compound  space group  functional  result
monoclinic OsOBrCl  C2/c  LDA  conventional cell volume (16 atoms) 290.1 Å³
Mn3WO6  R3  PBE  conventional cell volume (hexagonal axes, Z = 3) 344.7 Å³
cubic Ta2MoGa  Fm-3m  r²SCAN+SOC  conventional cell volume 264.5 Å³; number of formula units Z 4
hexagonal ordered MgCl1.5Br0.5  P-6m2  r2SCAN  conventional cell volume 160.3 Å³; number of atoms in the cell 6; volume per atom 26.72 Å³
monoclinic AsTe2  C2/m  LDA  conventional cell volume 329.4 Å³; number of formula units Z 4; volume per atom 27.45 Å³
trigonal FrAgSnCl6  P312  PBEsol  conventional cell volume 308.2 Å³; number of atoms in the cell 9
orthorhombic SrMn3(AsO4)3  Imma  r²SCAN+U  conventional cell volume 1021 Å³; number of formula units Z 4; volume per atom 13.44 Å³
rhombohedral Bi6TeO12  R-3  HSE06+D3  conventional cell volume (hexagonal axes) 860.1 Å³; number of formula units Z 3; volume per atom 15.09 Å³
La5YAu4Zn2  I4mm  r²SCAN+SOC  conventional cell volume (Z = 2) 623.1 Å³
Mg2SiGeAs4  I-4  HSE06  conventional cell volume 385.0 Å³; number of atoms in the cell 16; volume per atom 24.06 Å³
hexagonal KAlGeO4  P6_3  MACE-MPA-0 (machine-learned potential)  conventional cell volume (14 atoms) 225.4 Å³; volume per atom 16.10 Å³
monoclinic In2Al3As4Sb  Cm  LDA  conventional cell volume 507.5 Å³; number of atoms in the cell 20
Mn2GaAl  I4/mmm  r2SCAN  conventional cell volume 111.8 Å³; number of formula units Z 2; volume per atom 13.98 Å³
ZrW2TaSi8  C222  r2SCAN  conventional cell volume 349.5 Å³; number of formula units Z 2
Y4GeS3  Pm-3m  r2SCAN  conventional cell volume 178.1 Å³; number of atoms in the cell 8
chalcopyrite cadmium silicon diarsenide  -  r²SCANh  conventional cell volume 380.5 Å³; number of atoms in the cell 16
monoclinic Ti2PdPt  C2/m  EAM (force field)  conventional cell volume 262.3 Å³; number of formula units Z 4
Mg3Rh2Ga9  Immm  r2SCAN  conventional cell volume 465.1 Å³; number of formula units Z 2
tetragonal Mg2Pd2Pt4B  I4/mmm  PET-OMat-S (machine-learned potential)  conventional cell volume (Z = 2) 268.8 Å³; volume per atom 14.93 Å³
cubic Ti3Ga  Fm-3m  PET-OMat-S (machine-learned potential)  conventional cell volume 263.2 Å³; number of atoms in the cell 16; volume per atom 16.45 Å³
hexagonal KZnP  P6_3/mmc  TM  conventional cell volume (6 atoms) 140.7 Å³; volume per atom 23.46 Å³
CuMo3Te3  P63/m  r²SCAN+rVV10  conventional cell volume 341.9 Å³; number of atoms in the cell 14; volume per atom 24.42 Å³
orthorhombic La3PtSi3  Imm2  r2SCAN  conventional cell volume (14 atoms) 343.1 Å³; volume per atom 24.51 Å³
ZrTiS4  I-4m2  PBEsol  conventional cell volume 253.2 Å³; number of formula units Z 2
hexagonal LuIn2GaO6  P-6m2  r2SCAN  conventional cell volume (Z = 1) 127.7 Å³
cubic K2SnCl6  Fm-3m  MACE-MPA-0 (machine-learned potential)  conventional cell volume 1064 Å³; number of formula units Z 4
rutile-type zirconium(IV) oxide  -  MACE-MPA-0+D3(BJ) (machine-learned potential)  conventional cell volume 78.84 Å³; number of atoms in the cell 6
tetragonal PbCdSn2Te4  I4/mmm  PBEsol  conventional cell volume 489.5 Å³; number of formula units Z 2; volume per atom 30.59 Å³
monoclinic Ba8MgAu4  C2/m  r2SCAN  conventional cell volume (Z = 2) 1145 Å³; volume per atom 44.04 Å³
tetragonal Rb2MnPdCl6  P4/mmm  r²SCAN+U+rVV10  conventional cell volume 247.2 Å³; number of atoms in the cell 10
Ba3Ag4S5  R-3m  r²SCAN+rVV10  conventional cell volume (hexagonal axes, 36 atoms) 903.2 Å³; volume per atom 25.09 Å³
tetragonal RhPdAs  P4/nmm  r2SCAN  conventional cell volume (Z = 2) 93.24 Å³; volume per atom 15.54 Å³